Formula, Space group, System, Method, Remark, Result
In3Al2NSb4, R3m, -, r²SCAN, -, lowest optical phonon at the zone centre (negative if imaginary) 25.04 cm⁻¹
intermetallic ScPt5, P6/mmm, -, PET-OMat-S (machine-learned potential), -, shear modulus (Hill average) 68.54 GPa; Young's modulus (Hill average) 183.3 GPa; elastic constant C11 266.0 GPa; elastic constant C12 151.3 GPa; elastic constant C13 125.9 GPa; elastic constant C33 354.7 GPa
barium tin vanadium oxide BaSnV2O8, P-3m1, -, BEEF-vdW, -, calculated band gap 3.0 eV
vanadium antimonide VSb2, I4/mcm, -, HSE06, -, lowest optical phonon at the zone centre (negative if imaginary) 117.3 cm⁻¹
lithium copper magnesium oxide LiCuMg6O8, Fm-3m, -, HSE06, -, calculated band gap 2.6 eV
AgGeTe glass (atomic ratio Ag:Ge:Te = 19:20:61), -, -, r²SCAN with HSE06's shift, a learned potential made the glass, refractive index at 1550 nm 4.962
Eu(NO3)(OH)2, P21, -, r²SCAN+rVV10, -, electron density of states mass 29 m_e; effective density of conduction states at 300 K 4e+21 per cm³; distance to the next conduction band of its spin 0.00 eV; hole mass 38 m_e; hole mass within layers 37 m_e; hole density of states mass 20 m_e
CaCoN3, C2/m, -, r²SCAN, -, field gradient Vzz (Ca) -1.49 ×10²¹ V/m²; field gradient's asymmetry (Ca) 0.66; quadrupole coupling size (Ca) 1.47 MHz; highest NQR line (Ca) 0.301 MHz; field gradient Vzz (Co) -9.09 ×10²¹ V/m²; field gradient's asymmetry (Co) 0.52
intermetallic HfZrAu, P4/mmm, -, r²SCAN, -, states at the Fermi level 0.37 per eV per atom
Cs3PO2S2, Imm2, -, r²SCAN, -, lowest optical phonon at the zone centre (negative if imaginary) -44.11 cm⁻¹; mean electronic relative permittivity 2.928; long-wavelength refractive index (mean over directions) 1.711
Mg2SnSiP4, I-4, -, r²SCAN+rVV10, -, net magnetic moment 0.0 μB/atom
copper mercury tin telluride Cu2HgSnTe4, I-42m, -, r²SCAN+rVV10, -, thermal pressure at 300 K (a) 1.5 MPa/K; thermal pressure at 300 K (b) 1.5 MPa/K; thermal pressure at 300 K (c) 1.4 MPa/K
intermetallic ScAl3, R-3m, in the YAl3 lattice, PBEsol, -, phonon-limited resistivity at 300 K 26 μΩ cm
intermetallic La4Rh3Zn, Pmm2, -, r²SCAN, -, colour CIELAB (L*) 78; colour CIELAB (a*) 0.00; colour CIELAB (b*) 2; colour CIELAB (C*) 2
iron boride FeB2, R-3m, -, r²SCAN, -, largest atomic moment 2.12 μB; magnetisation 0.00 T; size of the spin polarisation at Fermi level 0.00 %; lead of parallel spins over the best other order -55 meV per magnetic atom
h-BN, -, Al_B–Be_B complex, HSE06, some electrons of Al_B(-2) may be the host's own, binding energy (positive if they attract) (Fermi level at the conduction band's bottom) -0.70 eV
NaCuGe2Te3, P63mc, -, HSEsol, -, calculated least direct gap 1.27 eV; calculated band gap with spin-orbit coupling 0.95 eV; density 5.76 g/cm³; energy above competing phases 65 meV/atom
2H-MoS2, -, O_S–Se_S complex, HSE06, -, binding energy (positive if they attract) (O_S(0) + Se_S(0) → O_S–Se_S(0)) 0.02 eV
NbVCrMn, F-43m, -, r²SCAN, -, volume 14 Å³/atom
Ba3SnCl8, I4/mmm, -, r²SCAN+rVV10, -, energy above hull 38 meV/atom; cohesive energy 4.26 eV/atom; density 3.65 g/cm³; formation energy with spin-orbit coupling -2.536 eV/atom
Sc2CuAg, Fm-3m, -, r²SCAN, -, bulk modulus 92 GPa
PtInSi, P4/nmm, -, r²SCAN, -, width of hyperbolic range 0.00 eV; mean interband ε2 from 800 to 2500 nm 24
intermetallic MoPt2, Immm, -, PBEsol, without LO-TO splitting, highest zone-center phonon frequency 185 cm-1
GdNi2Ga, Pna21, "(110) surface, slab: large", r²SCAN, -, adsorption energy of H by r2SCAN -0.938 eV; adsorption energy of CO by r2SCAN -2.54 eV; adsorption energy of H less that of CO by r2SCAN 1.60 eV
beryllium phosphide BeP2, P21/c, "neutral Be_P (site 2 of 4), 24-atom host supercell", PBEsol, doubtful, net spin moment of the cell 0.333 μB; largest spin moment on one atom 0.050 μB
Ca5In2, R-3m, -, r²SCAN, -, resistivity times mean free path along worst axis 262 ×10⁻¹⁶ Ω m²
La2TaNb(PO4)4(SO4)2, P1, -, HSEsol, -, volume 16 Å³/atom
intermetallic TaVNi, Imma, -, r²SCAN, -, "sizes of spin moments (with spin-orbit coupling, V) 0.28 μB; sizes of spin moments (with spin-orbit coupling, Ni) 0.36 μB; net spin moment (with spin-orbit coupling) 0.74 μB per formula unit"
GaSb (100)/SnO (001) interface, -, -, r²SCAN+rVV10, -, work of separation 0.25 J/m²; shortest distance across 2.96 Å; interface dipole 0.45 eV
MgMn8Si10O30, P1, -, r²SCAN, -, shear modulus 43 GPa; Young's modulus 114 GPa
Si2N2O, Cmc21, O_N–Va_N complex, HSE06, some electrons of O_N(-3) may be the host's own; v_N can rearrange into a lower defect, binding energy (positive if they attract) (Fermi level at the conduction band's bottom) -0.72 eV
intermetallic Ni2CuZn, P4/mmm, -, r²SCAN, -, states at the Fermi level per eV per atom of its element (Ni 3d) 0.28; states at the Fermi level per eV per atom of its element (Cu 3d) 0.13; states at the Fermi level per eV per atom of its element (Zn 3d) 0.008